First-principles data

## ordered Ba$_{0.2}$Sr$_{0.8}$Zn (P4/mmm)
DFT-r2SCAN results
hull distance: 40 meV/atom
E$_{coh}$: 1.82 eV atom⁻¹
electronic density of states at the Fermi level N(E$_F$): 0.64 per eV per atom
band-structure Sommerfeld coefficient γ$_{band}$: 3.00 mJ/(mol K²)
density: 4.48 g/cm^3

## Cu1 Ir1 Ni2 (P4/mmm)
DFT-r2SCAN results
hull distance: 61 meV/atom
E$_{coh}$: 5.03 eV atom⁻¹
electronic density of states at the Fermi level N(E$_F$): 0.82 per eV per atom
band-structure Sommerfeld coefficient γ$_{band}$: 7.68 mJ/(mol K²)
density: 13.12 g/cm^3
formation energy per atom including spin-orbit coupling: 0.041 eV atom⁻¹

## Al5 Fe1 Rh6 (Cmmm)
DFT-r2SCAN results
hull distance: 5 meV/atom
E$_{coh}$: 5.62 eV atom⁻¹
electronic density of states at the Fermi level N(E$_F$): 0.24 per eV per atom
band-structure Sommerfeld coefficient γ$_{band}$: 7.0 mJ/(mol K²)
density: 8.45 g/cm^3

## Ag1 In2 Y1 (P4/mmm)
DFT-r2SCAN results
hull distance: 50 meV/atom
E$_{coh}$: 3.37 eV atom⁻¹
electronic density of states at the Fermi level N(E$_F$): 0.58 per eV per atom
band-structure Sommerfeld coefficient γ$_{band}$: 5.48 mJ/(mol K²)
density: 7.66 g/cm^3

## Au2 Se1 (P4/nmm)
r2SCAN+rVV10 results
hull distance: 106 meV/atom
E$_{coh}$: 3.40 eV atom⁻¹
electronic density of states at the Fermi level N(E$_F$): 0.004 per eV per atom
band-structure Sommerfeld coefficient γ$_{band}$: 0.03 mJ/(mol K²)
density: 10.91 g/cm^3
formation energy per atom including spin-orbit coupling: 0.070 eV atom⁻¹

## Ag1 Ga4 Sc1 (Immm)
DFT-r2SCAN results
hull distance: 84 meV/atom
E$_{coh}$: 3.30 eV atom⁻¹
electronic density of states at the Fermi level N(E$_F$): 0.32 per eV per atom
band-structure Sommerfeld coefficient γ$_{band}$: 4.56 mJ/(mol K²)
density: 6.84 g/cm^3

## B2 Os1 Y1 (Pnma)
DFT-r2SCAN results
hull distance: 0.0 meV/atom
E$_{coh}$: 6.78 eV atom⁻¹
electronic density of states at the Fermi level N(E$_F$): 0.36 per eV per atom
band-structure Sommerfeld coefficient γ$_{band}$: 3.40 mJ/(mol K²)
density: 10.03 g/cm^3
formation energy per atom including spin-orbit coupling: -0.619 eV atom⁻¹

## Ag2 Ba3 Ge2 (C2/m)
DFT-r2SCAN results
hull distance: 56 meV/atom
E$_{coh}$: 3.28 eV atom⁻¹
electronic density of states at the Fermi level N(E$_F$): 0.66 per eV per atom
band-structure Sommerfeld coefficient γ$_{band}$: 10.78 mJ/(mol K²)
density: 5.72 g/cm^3

## Cr3 Li2 Ni1 O8 (R-3m)
r2SCAN+U results
hull distance: 59 meV/atom
electronic density of states at the Fermi level N(E$_F$): 0.06 per eV per atom
band-structure Sommerfeld coefficient γ$_{band}$: 2.1 mJ/(mol K²)
density: 4.29 g/cm^3

## 12L-perovskite Ba$_4$GdIr$_3$O$_{12}$
DFT-r2SCAN results
hull distance: 0.0 meV/atom
E$_{coh}$: 5.60 eV atom⁻¹
electronic density of states at the Fermi level N(E$_F$): 0.26 per eV per atom
band-structure Sommerfeld coefficient γ$_{band}$: 12.2 mJ/(mol K²)
density: 8.28 g/cm^3
formation energy per atom including spin-orbit coupling: -2.230 eV atom⁻¹

## La1 Ni2 Rh3 (P6/mmm)
DFT-r2SCAN results
hull distance: 6 meV/atom
E$_{coh}$: 5.29 eV atom⁻¹
electronic density of states at the Fermi level N(E$_F$): 0.94 per eV per atom
band-structure Sommerfeld coefficient γ$_{band}$: 13.26 mJ/(mol K²)
density: 9.78 g/cm^3

## Ba2 Cu1 F2 O2 (I4/mmm)
DFT-r2SCAN results
hull distance: 79 meV/atom
E$_{coh}$: 4.98 eV atom⁻¹
electronic density of states at the Fermi level N(E$_F$): 0.04 per eV per atom
band-structure Sommerfeld coefficient γ$_{band}$: 0.70 mJ/(mol K²)
density: 5.76 g/cm^3

## Bi1 Pd8 Te2 (C2/m)
DFT-r2SCAN results
hull distance: 19 meV/atom
E$_{coh}$: 3.87 eV atom⁻¹
electronic density of states at the Fermi level N(E$_F$): 0.41 per eV per atom
band-structure Sommerfeld coefficient γ$_{band}$: 10.6 mJ/(mol K²)
density: 11.28 g/cm^3
formation energy per atom including spin-orbit coupling: -0.239 eV atom⁻¹

## As3 La6 S2 Sb1 (C2/m)
r2SCAN+rVV10 results
hull distance: 28 meV/atom
E$_{coh}$: 5.62 eV atom⁻¹
electronic density of states at the Fermi level N(E$_F$): 0.32 per eV per atom
band-structure Sommerfeld coefficient γ$_{band}$: 9.1 mJ/(mol K²)
density: 5.94 g/cm^3
formation energy per atom including spin-orbit coupling: -1.992 eV atom⁻¹

## La2Pd12Si7 (P-3)
DFT-r2SCAN results
hull distance: 0.0 meV/atom
E$_{coh}$: 5.08 eV atom⁻¹
electronic density of states at the Fermi level N(E$_F$): 0.33 per eV per atom
band-structure Sommerfeld coefficient γ$_{band}$: 16.6 mJ/(mol K²)
density: 8.57 g/cm^3

## Ag2 Mg1 Sb1 Se4 (I-4)
r2SCAN+rVV10 results
hull distance: 123 meV/atom
E$_{coh}$: 3.11 eV atom⁻¹
electronic density of states at the Fermi level N(E$_F$): 0.47 per eV per atom
band-structure Sommerfeld coefficient γ$_{band}$: 8.88 mJ/(mol K²)
density: 5.08 g/cm^3
formation energy per atom including spin-orbit coupling: -0.385 eV atom⁻¹